r²SCAN+rVV10 with HSE06 band edges gives rhombohedral BaTiO3 (11-20) contacted by hexagonal HfB2 (10-11) (remark: this method failed a lab check: a barrier's change between two metals on one substrate) an n-type Schottky barrier of 0.22 eV and a p-type Schottky barrier of 3.45 eV.
r2SCAN gives Mg5Ag4Bi intermetallic (P4/mmm, #123) a σ_abs/V for a small spherical nanoparticle in water at λ = 400–700 nm of 11 μm²/μm³ and a σ_abs/V for a small spherical nanoparticle in water at λ = 700–1350 nm of 2.2 μm²/μm³.